- infinite-layer SrFeO₂, temperature: 300, grain: 50: r²SCAN+U 4-phonon to total scattering rate ratio τ_4ph⁻¹/τ_tot⁻¹ for heat-carrying modes (phonon BTE, r2SCAN+U, 300 K) 8.2 %, thermal-conductivity-weighted median phonon mean free path Λ50 at room temperature (Boltzmann transport, r2SCAN with Hubbard U) 9.4 nm, proportion of r2SCAN+U κ_lat remaining with grain-boundary scattering in 50 nm grains at room temperature 70 %